Calculated properties

Al3Ga2NP4 in P1, #1 was studied in HSE06, where its cell volume equals 178.9 Å³ and its number of atoms in the cell equals 10.
Within GFN1-xTB (tight binding), Si3CGe2 in Cm is found to have a unit-cell volume of 443.7 Å³ and a number of atoms in the cell of 24.
Within LAK, K2SrP6 in P6/mmm, #191 is found to have a cell volume of 259.3 Å³ and a number of formula units Z of 1.
Within RPBE, Mg3ZnO4 in Pm-3m is found to have a volume of the unit cell (8 atoms) of 81.31 Å³.
Hf2MnSi2 in P4/mbm, #127 was studied in r2SCAN, where its unit-cell volume (10 atoms) equals 163.4 Å³.
TiTaO4 in C2/m was studied in r2SCAN+U, where its cell volume (Z = 2) equals 138.0 Å³.
Within HSE06, Cu2InGaO4 in R-3m, #166 is found to have a cell volume V (hexagonal axes) of 296.2 Å³ and a number of formula units Z of 3.
Within HSE06, ordered Si0.5Ge0.125Sn0.375 in Cmm2, #35 is found to have a volume of the unit cell of 407.1 Å³ and a number of atoms in the cell of 16.
AuBiO2 in P4mm was studied in PBEsol, where its volume of the conventional unit cell (4 atoms) equals 60.77 Å³ and its volume per atom equals 15.19 Å³.
TaWAl6 in P4/mmm was studied in EAM (force field), where its cell volume V (8 atoms) equals 134.2 Å³ and its volume per atom equals 16.77 Å³.
FeGe16Si6O44(PO4) in C2, #5 was studied in HSEsol, where its unit-cell volume (Z = 2) equals 1912 Å³.
Within r2SCAN, ZnRuGa in Cmcm is found to have a volume of the conventional unit cell of 165.9 Å³ and a number of formula units Z of 4.